formula & space group & theory & conventional cell volume [Å³] & number of atoms in the cell \\
\hline
AgAlSnSe4 (silver aluminum tin selenide) & I-4, No. 82 & r2SCAN & 384.3 & 14 \\